DFT results

When ZnGaAsI in No. 194 is calculated with HSE06+D3, the total magnetic moment is 0.00 μB per formula unit. We ran DFT-r2SCAN on Zr₉S₂ in No. 14 and found that its total magnetic moment is 0.00 μB per formula unit. We ran DFT-r2SCAN on Ta₂B₂Bi in No. 59 and found that its total magnetic moment is 0.00 μB per formula unit. We ran DFT-r2SCAN on SrCa2V2O7 in Cmcm and found that its total magnetic moment is 0.00 μB per formula unit. We ran revPBE on VNbO₄ in No. 65 (remark: other calculations of this phase find no net moment) and found that its total magnetic moment is 1.83 μB per formula unit. We ran DFT-HSE06 on BiGaO3 in Cmcm and found that its total magnetic moment is 0.00 μB per formula unit. When HgZn₂SeS₂ in No. 36 is calculated with r2SCAN+rVV10, the total magnetic moment is 0.00 μB per formula unit. When double perovskite Ba₂CaIrO₆ is calculated with DFT-r2SCAN, the total magnetic moment is 0.00 μB per formula unit. We ran DFT-r2SCAN on ScPtSn in No. 190 and found that its total magnetic moment is 0.00 μB per formula unit. When Cu2BeGeS4 in I-42m is calculated with DFT-HSE06, the total magnetic moment is 0.00 μB per formula unit. We ran r2SCANh on Ba₂LuSbO₆ in No. 225 and found that its total magnetic moment is 0.00 μB per formula unit. When Y₂Mg₃Ru in No. 123 is calculated with DFT-r2SCAN, the total magnetic moment is 0.00 μB per formula unit. We ran r2SCAN+rVV10 on Ca3RhBi3 in Pmn21 and found that its total magnetic moment is 0.00 μB per formula unit. When AlSiCN in No. 156 is calculated with DFT-r2SCAN, the total magnetic moment is 0.00 μB per formula unit. When NaFe₂O₃F in No. 8 is calculated with DFT-r2SCAN, the total magnetic moment is 0.00 μB per formula unit. When AgCd₂InS₄ in No. 121 is calculated with DFT-r2SCAN, the total magnetic moment is 0.00 μB per formula unit. We ran EV93 on MnGa2O4 in I-4 (remark: other calculations of this phase find no net moment) and found that its total magnetic moment is 5.00 μB per formula unit. We ran DFT-r2SCAN on Mn15Co4Ga in P4/mmm and found that its total magnetic moment is 23.19 μB per formula unit. When manganese dioxide (MnO₂) in No. 205 is calculated with DFT-r2SCAN, the total magnetic moment is 0.00 μB per formula unit. We ran DFT-r2SCAN on Hf₄CoBi₂ in No. 140 and found that its total magnetic moment is 0.00 μB per formula unit. When NbMoCl₈ in No. 5 is calculated with r2SCAN+rVV10, the total magnetic moment is 0.00 μB per formula unit. When W₆MoTe₁₄ in No. 176 is calculated with DFT-HSE06, the total magnetic moment is 0.00 μB per formula unit. We ran DFT-r2SCAN on YNi5As2 in Immm and found that its total magnetic moment is 1.53 μB per formula unit. When CuAl2-type titanium dinitride is calculated with DFT-PBE, the total magnetic moment is 0.00 μB per formula unit.